Simulation summary

| Crystal | Space group | Case | Theory | Calculated widest gap in the density of states around E_F [eV] | Calculated energy separation between the highest filled and lowest empty states [eV] |
|---|---|---|---|---|---|
| SnC2O4 | C2/c | As substituting for Sn, 1 in 6 | r²SCAN+rVV10 | 1.881 | 0.093 |